DFT results

## Ba₃Cl₃F₆In (P6₃/m, No. 176)
r2SCAN results
Vzz at the F nucleus: 6.45 ×10²¹ V/m²
EFG asymmetry (F): 0.03

## Ca₂Li₂O₁₃Si₅ (P-1, No. 2)
HSE06 results
electronic contribution to the dielectric constant: 2.51
refractive index n: 1.59
Δn: 0.013
optical reflectivity at photon energies below Eg: 0.051
high-frequency polarizability α∞: 21.4 Å³ per formula unit

## (001) Ag₂MgSiTe₄ surface (I-42m, No. 121), outermost layer a half layer of Ag, subsurface 2 Te, from the bulk band edges
r2SCAN+rVV10 results
E_vac − E_CBM: 3.89 eV

## LaRhPtGa2 (P4/nmm)
r2SCAN results
bulk resistivity times mean free path along the axis where the product is largest: 34.2 ×10⁻¹⁶ Ω m²

## AuAg (P21/m)
PBEsol results
DOS within ~0.2 eV of EF: 0.259 states/eV per atom

## RbCoSbCl6 (P312)
r2SCAN+U+rVV10 results
electron DOS effective mass: 12 m₀
effective density of states in the conduction band at 300 K: 1.1e+21 cm^-3
energy distance to the next-lowest conduction band with the same spin orientation: 0.59 eV
separation between the spin-up and spin-down conduction band minima: 0.99 eV
hole eff. mass: 12 m₀
valence-band density-of-states effective mass: 10 m₀

## ordered Mg₀.₂₅Cd₀.₇₅Te (Pm, No. 6)
DD-r2SCANH results
calculated widest gap in the density of states around EF: 2.368 eV
calculated E_gap (HOMO-LUMO): 2.368 eV

## Cu₂CdGeTe₄ (103)/hexagonal MoS₂ (0001)
r2SCAN+rVV10 with HSE06 band edges results
valence band offset ΔEv (positive if lower in the substrate): 0.89 eV
conduction band offset ΔEc (positive if lower in the substrate): -0.03 eV

## BaGe₇P₁₂ (R-3, No. 148), at 300 K
r2SCAN results
κL along a in a single 100 nm grain: 2.4 W m-1 K-1
intragrain lattice thermal conductivity along b for a grain size of 100 nm: 2.4 W m-1 K-1
lattice thermal conductivity κL of an individual 100 nm crystallite along the c axis: 1.9 W m-1 K-1

## cubic yttrium(III) oxide (Ia-3, No. 206), Hᵢ-Ca_{Y} pair
HSE06 results
remark: shallow levels aren't counted
q_max (most positive stable charge): 1 e
lowest stable charge state: -2 e

## InGa2Sb3 (Cc), interstitial H
r2SCAN+rVV10 with HSE06 band edges results
(+1/-1) defect level above the top of the valence band: 0.41 eV
(+1/-1) defect level below the bottom of the conduction band: 0.24 eV

## BaPt₂S₃ (P4₁2₁2, No. 92), valence-band holes
r2SCAN + SOC results
remark: The undoped crystal's own electrons and holes change the coefficient by 10 μV/K or more up to 10¹⁸ per cm³ at 900 K, and the second set's often at heavier doping and lower temperature too. Those values hang on the gap, and on giving electrons and holes the same relaxation time. r2SCAN usually makes a gap too narrow
absolute Seebeck coefficient S(T = 600 K) at doping level N = 1e+18 cm⁻³: 657 μV K⁻¹
absolute Seebeck coefficient S(T = 600 K) at doping level N = 1e+19 cm⁻³: 460 μV K⁻¹
absolute Seebeck coefficient S(T = 600 K) at doping level N = 1e+20 cm⁻³: 273 μV K⁻¹
absolute Seebeck coefficient S(T = 600 K) at doping level N = 1e+21 cm⁻³: 139 μV K⁻¹

## Al₂Ir₂NiZnZr₃ (Amm2, No. 38)
PBEsol results
lowest zone-center optical phonon frequency (negative if imaginary): 111.5 cm⁻¹
average distance an electron travels between collisions at 300 K: 4.205 nm

## Ba₂O₆SbTl (P4/mmm, No. 123)
r2SCAN results
formation energy from the elements: -2.09 eV per atom

## Ag₂GeTe₃ (Cc, No. 9)
r2SCAN+rVV10 results
hole eff. mass (4° from ab-plane normal): 0.19 m₀
hole effective mass along [010]: 0.87 m₀
hole eff. mass (4° from a): 1.5 m₀

## Ir2NiAg3 (C2/m)
HSE06 results
V/N: 15.0 Å³ per atom

## CuHfPt₂ (Pmmn, No. 59)
r2SCAN results
unscreened Drude ħω_p: 5.21 eV
smallest eigenvalue of the unscreened plasma frequency tensor: 3.89 eV
lowest plasmon energy: 12.73 eV
fraction of incident sunlight absorbed by an opaque specimen: 44 %
T_vis of a 10 nm film: 22 %
bandwidth of hyperbolic dispersion: 0.00 eV

## MgNa₂O₁₂Si₅ clinopyroxene, Al_{Mg} defect, in the growth that favours it most
r2SCAN with HSE06 band edges results
remark: further charges may be stable
formation energy in the +1 charge state with the Fermi level at the valence band maximum: -3.15 eV
formation energy in the -1 charge state with the Fermi level at the valence band maximum: 10.56 eV

## Ag₆CuF₈ (C2/m, No. 12)
r2SCAN+U results
magnetisation μ0M: 0.055 T

## YPd8 (I4/mmm)
r2SCAN results
σ_abs/V for a small spherical nanoparticle in water at λ = 400–700 nm: 19 μm²/μm³
σ_abs/V for a small spherical nanoparticle in water at λ = 700–1350 nm: 4.6 μm²/μm³

## Ba₃CdO₄ (Cmmm, No. 65), on the lattice of Ba3SrO4
HSE06 results
effective mass of electrons: 0.33 m₀

## Au₂BPd₈ (Imm2, No. 44)
r2SCAN results
N(EF) including spin-orbit coupling: 0.70 per eV per atom

## SrYCuTe2Se (Cmcm)
r2SCAN+rVV10 results
electron DOS effective mass: 0.55 m₀
effective density of states in the conduction band at 300 K: 1e+19 cm^-3
energy offset of the second conduction band from the first: 0.41 eV
hole eff. mass: 0.60 m₀
valence-band density-of-states effective mass: 0.81 m₀
effective DOS Nv (T = 300 K): 1.8e+19 cm^-3

## Fe₂MgO₉Sr₃ (P-3m1, No. 164), -3% biaxial strain in the (0001) plane
PBEsol results
remark: doubtful
effective mass of electrons: 2.08 m₀

## kosmochlor (CrNaO₆Si₂)
r2SCAN+U results
mean atomic spin moment of chromium including its induced spin density: 3 Bohr magnetons

## GeMn₂O₆Zn (R3, No. 146), at 300 K
r2SCAN+U results
frequency at 50% cumulative lattice thermal conductivity: 63 cm⁻¹
frequency at 90% cumulative lattice thermal conductivity: 182 cm⁻¹

## Cl₂O₆P₂Te (P-3, No. 147)
HSE06+BSE results
lowest direct exciton binding energy: 1.156 eV
optical gap (lowest bright exciton): 3.927 eV
refractive index n at 589 nm with electron-hole interaction: 1.921

## Ge₂PdPtSr (P4/nmm, No. 129)
r2SCAN results
plasma energy ħω_p: 4.61 eV
vF,rms: 6.00 ×10⁵ m/s
ρλ: 14.4 ×10⁻¹⁶ Ω m²
minimum plasma frequency: 2.98 eV
largest principal value of ωp: 5.23 eV
electrical resistivity times electron mean free path (ρ·λ) for transport along the best axis: 10.9 ×10⁻¹⁶ Ω m²

## B₂Cu₂Rh₅Si (P4/mbm, No. 127)
r2SCAN results
Vzz at the Cu nucleus: 0.32 ×10²¹ V/m²
EFG asymmetry (Cu): 0.88
absolute value of the nuclear quadrupole coupling constant of copper: 1.68 MHz
highest NQR transition frequency for Cu: 0.943 MHz
Vzz at the Si nucleus: 2.75 ×10²¹ V/m²
EFG asymmetry (Si): 0.00

## Ag₂AlO₄Sc (P-3m1, No. 164)
r2SCAN results
root-mean-square displacement of Ag along one axis at 0 K: 0.040 angstrom
root-mean-square displacement of Sc along one axis at 0 K: 0.041 angstrom
root-mean-square displacement of Al along one axis at 0 K: 0.046 angstrom
root-mean-square displacement of O along one axis at 0 K: 0.052 angstrom

## CeCl₆K₂Rb (P2₁/c, No. 14)
HSE06 results
calculated band gap: 4.87 eV

## ordered ZnSe₀.₁₂₅Te₀.₈₇₅ (P3m1, No. 156), -3% biaxial strain in the (10-10) plane
HSE06 results
lowest zone-center optical phonon frequency (negative if imaginary): 19.92 cm⁻¹